DFT results

r2SCAN meta-GGA run on Cu₈SeS₅ (space group F4̄3m) finished: real dielectric function ε1(633 nm) = 2.3, imaginary part of the relative permittivity at 633 nm = 0.98